First-principles data

frankdicksonite (BaF2), starting from the C2/m structure
functional: DFT-r2SCAN
calculated E_gap: 7.41 eV
observed: band gap 11.0 eV (cubic fluorite)

monoclinic Ba2Mg3Ag2 in C2/m, monoclinic
functional: DFT-r2SCAN
compression modulus: 29 GPa

rhombohedral Cd6ZnTe7 in R3m, rhombohedral
functional: PET-OMat-S (machine-learned potential)
remark: without LO-TO splitting
highest phonon wavenumber at q = 0 (without LO–TO splitting): 171 cm-1

uvarovite garnet Ca3Cr2Si3O12
functional: rVV10
elastic stiffness c33: 286 GPa
elastic stiffness c44: 78.2 GPa
elastic stiffness c66: 78.2 GPa
observed: C44 84 GPa (uvarovite, garnet, single crystal, 298 K)

triclinic C14H10O2 in P-1, triclinic
functional: r2SCAN+rVV10
C 2p orbital occupancy per atom: 2.7
occupied C 2p band center relative to the valence band maximum: -4.81 eV
H 1s orbital occupancy per atom: 0.7
occupied H 1s band center relative to the valence band maximum: -5.09 eV
O 2p orbital occupancy per atom: 4.5
occupied O 2p band center relative to the valence band maximum: -3.87 eV

monoclinic KNpCl5 in C2/c, monoclinic
functional: DFT-HSE06
calculated smallest direct gap: 3.36 eV

tetragonal Fe6CoGe in P4/mmm, tetragonal
functional: DFT-r2SCAN
volume per atom: 11.8 A^3/atom

YCuS2(100)/AlInAs2(100) [zincblende (110)] stack
functional: r2SCAN+rVV10 with HSE06 band edges
valence band offset Ev(YCuS2) − Ev(AlInAs2): -1.10 eV
conduction band offset Ec(YCuS2) − Ec(AlInAs2): 0.156 eV

Mn2Ge3S2Se3 in R3m, at 0.5 GPa
functional: DFT-HSE06
maximum local spin moment: 4.633 Bohr magnetons

tetragonal Sr3GeO5 in I4cm, tetragonal
functional: DFT-r2SCAN
elastic modulus c11: 139 GPa
elastic modulus c12: 41.5 GPa
elastic modulus c13: 60.8 GPa
elastic modulus c33: 138 GPa
elastic modulus c44: 65.8 GPa
elastic modulus c66: 48.1 GPa

high-temperature tetragonal La2NiO4
functional: DFT-r2SCAN
Neel temperature: 258 K
mean-field transition temperature TMF: 583 K
Curie–Weiss temperature: -531 K
bandwidth of the spin-wave dispersion: 173 meV
maximum magnon velocity: 72 km s⁻¹
observed: La2NiO4 (orthorhombic Bmab, Cmce): Néel temperature 327 K (oxygen excess near zero, sample dependent); La2NiO4 (phase not stated): Curie-Weiss temperature -500 K (approximate, high-temperature Curie-Weiss fit, magnetic susceptibility)

Sn3Pb5 in P-43m
functional: PET-OMat-S (machine-learned potential)
remark: without LO-TO splitting
highest phonon wavenumber at q = 0 (without LO–TO splitting): 132 cm-1

orthorhombic POI3 in Pmn21, orthorhombic, uniaxial strain ∥ [001]: +0.5%
functional: HSE06+D3
cell length a: 11.79 angstrom
cell length b: 6.140 angstrom
c: 5.678 angstrom
crystal density: 3.457 g cm⁻³
mean nearest-neighbor separation: 2.036 angstrom
strain averaged over the two transverse directions: -0.044 %

tetragonal TaCu2Al in P4mm, tetragonal, (110) surface, 8.0 Å thick layer
functional: DFT-PBEsol
electronic DOS in a window of about ±0.2 eV centered on the Fermi energy: 0.613 states/eV per atom

orthorhombic Pb4Ti2Ta2O13 in Imm2, orthorhombic
functional: DFT-r2SCAN
E_form: -2.54 eV atom⁻¹

Cs2PbI3Br in I4mm
functional: r2SCAN+rVV10
convex hull distance ΔE_hull: 72 meV per atom
energy of cohesion: 2.87 eV atom⁻¹
crystal density: 4.30 g cm⁻³
energy of formation including the spin-orbit interaction: -1.328 eV atom⁻¹

tantalum disulfide contact to single-layer phosphorene
functional: r2SCAN+rVV10
energy per unit area to separate the interface into unrelaxed slabs: 0.331 J/m²
interlayer distance: 3.327 angstrom
contact work function: 6.105 eV
vacuum level shift on adding the 2D layer: -0.815 eV

monoclinic Sc5Ni in C2/m, monoclinic
functional: DFT-r2SCAN
compression modulus: 64 GPa

monoclinic K3Na2AgF9 in C2/m, monoclinic
functional: DFT-r2SCAN
Ag-4d N(EF) per eV per Ag atom: 0.96
F-2p N(EF) per eV per F atom: 0.71

orthorhombic CsLaTa2O7 in Pmc21, orthorhombic
functional: DFT-HSE06
calculated E_gap: 4.15 eV

tetragonal ZrNb2O6 in P42/mnm, tetragonal, NM calculation
functional: r2SCAN+rVV10
crystal density: 5.67 g cm⁻³
energy of cohesion: 7.11 eV atom⁻¹

YSc2N3 in P-3m1, Co on Sc's site, in the growth that favours it most
functional: r2SCAN with HSE06 band edges
formation energy (charge +1, Fermi level at VBM): 2.66 eV
formation energy (charge 0, Fermi level at VBM): 2.79 eV
formation energy (charge -1, Fermi level at VBM): 3.44 eV
formation energy (charge -2, Fermi level at VBM): 4.94 eV

cubic ZrRh2Zn in Fm-3m, cubic
functional: DFT-r2SCAN
distance between the nearest rhodium and zinc atoms: 2.71 angstrom
distance between the nearest zirconium and rhodium atoms: 2.71 angstrom

monoclinic Ca2Ce3PuN6 in C2/m, monoclinic
functional: DFT-r2SCAN
Pu 5f orbital occupancy per atom: 5.1
occupied Pu 5f band center relative to the Fermi level: -1.25 eV
N 2p orbital occupancy per atom: 4.1
occupied N 2p band center relative to the Fermi level: -2.73 eV